Formula	Space group	Method	Result
CdPbSi₂O₇	C2	PBEsol	unit cell volume (Z = 2) 277.9 Å³
NaIn₂I₃	Immm	r2SCAN	unit-cell volume (Z = 2) 477.4 Å³; volume per atom 39.78 Å³
PdAuSn₆	R3̄	HSE06	volume of the conventional unit cell (hexagonal axes) 593.2 Å³; number of atoms in the cell 24
YAgAl	Pnma	r2SCAN	unit cell volume 257.4 Å³; number of formula units Z 4; volume per atom 21.45 Å³
Mg₅Cd	C2/m	PET-OMAD-S (machine-learned potential)	volume of the unit cell (Z = 4) 519.1 Å³
MnOs₂	P2/m	r2SCAN	unit cell volume (Z = 4) 164.2 Å³
KCoTiO4	I-4	r2SCAN+U	volume of the conventional unit cell 240.5 Å³; number of formula units Z 2; volume per atom 17.18 Å³
ZnCd7SeTe7	Pmm2	r2SCAN	unit-cell volume 536.3 Å³; number of formula units Z 1
Rb₄Pb₂Ti₃O₇	P1̄	r2SCAN	conventional cell volume (64 atoms) 1512 Å³
C₄Nb₇Mo	P3m1	HSE06	cell volume (Z = 1) 164.0 Å³; volume per atom 13.67 Å³
Mg₅ZnS₂Se₂Te₂	P1	PET-OMAD-S (machine-learned potential)	volume of the unit cell (12 atoms) 314.9 Å³
Cu₃SeCl₂	Cc	r2SCAN	unit-cell volume (24 atoms) 478.8 Å³
Tl2W2O7	Amm2	r2SCAN+rVV10	volume of the unit cell (22 atoms) 325.4 Å³; volume per atom 14.79 Å³
Sr₄CaCd	P4/mmm	HSEsol	unit cell volume 269.7 Å³; number of atoms in the cell 6; volume per atom 44.94 Å³
Al5NAs4	Cm	PET-MAD-S 1.6 (machine-learned potential)	unit cell volume (Z = 2) 394.5 Å³
K₃BaFeO₃	Cmcm	r2SCAN	unit cell volume 705.3 Å³; number of formula units Z 4
BaMn4Sb12	Im-3	PBE	volume of the conventional unit cell 827.6 Å³; number of atoms in the cell 34
BaSrIn	F4̄3m	r2SCAN	unit cell volume (12 atoms) 568.9 Å³
Pd₂AgAuZn	Cmcm	PBEsol	unit cell volume (Z = 4) 301.5 Å³; volume per atom 15.08 Å³
YNi₂B₂C (yttrium nickel borocarbide)	I4/mmm	rSCAN	unit cell volume 128.5 Å³; number of formula units Z 2; volume per atom 10.71 Å³
Li₃Mn₂ZrSe₆	C2/m	r2SCAN	unit cell volume 480.2 Å³; number of atoms in the cell 24; volume per atom 20.01 Å³
Cu₂RhO₂(SeO₄)	C2/c	r2SCAN	cell volume V (Z = 4) 443.2 Å³
Ba₃SrFe₂O₆	C2	MACE-MPA-0 (machine-learned potential)	cell volume V (24 atoms) 423.0 Å³; volume per atom 17.62 Å³
LiRh₂Sn	Fm3̄m	PET-OMat-S (machine-learned potential)	volume of the conventional unit cell (Z = 4) 238.3 Å³
Th₃Pd₁₂Hg	P4/mmm	r2SCAN	cell volume (Z = 1) 286.1 Å³; volume per atom 17.88 Å³
LuClAt2	R3m	r2SCAN+rVV10	cell volume (hexagonal axes) 421.3 Å³; number of atoms in the cell 12
Sc₆Mn₃AlGa₂C₃	C2/m	PBEsol	unit-cell volume 443.1 Å³; number of formula units Z 2; volume per atom 14.77 Å³
BSi2As	I-42d	SOGGA	unit-cell volume (Z = 4) 256.2 Å³
PtTe	R3̄m	vdW-DF-cx	volume of the unit cell (hexagonal axes) 271.2 Å³; number of formula units Z 6
Ca₂TiRuO₆	P4/mmm	PET-OMat-S (machine-learned potential)	unit cell volume (Z = 1) 118.2 Å³
TiMo₂NbSi₄	Pmm2	PBEsol	unit cell volume 117.3 Å³; number of atoms in the cell 8
NbSeSBr₂	C2/m	r2SCAN+D3(BJ)	unit cell volume 494.5 Å³; number of atoms in the cell 20